* SrSnF6 (space group P312): PBEsol cell volume (8 atoms) 138.6 Å³